Formula  Symmetry  Theory  Result
monoclinic MgCd2Zn2HgO6  Cm  DFT-PBEsol  cell volume V (Z = 2) 335.7 Å³
tetragonal CaMgS2  P4/mmm  mBEEF  cell volume V (4 atoms) 83.34 Å³; volume per atom 20.84 Å³